First-principles data

According to DFT-r2SCAN, IrFeNb (Imma, no. 74) has a calculated band gap E$_g$ of 0.00 eV.

According to DFT-HSE06, AlSe$_2$H (Pm, no. 6) has a calculated band gap E$_g$ of 3.81 eV.

At the r2SCAN+rVV10 level, NiBSe$_3$ (C2/m, no. 12) shows a calculated band gap E$_g$ of 0.11 eV.

According to DFT-HSE06, HfNaAsSe (R3m, no. 160) has a calculated band gap E$_g$ of 0.98 eV.